Simulation summary

formula & space group & theory & mass of Mg taken up in step 1 relative to initial sample mass [%] \\
\hline
Sc$_6$Sn$_2$O & Fm$\bar{3}$m, cubic & r2SCAN & 4.0 \\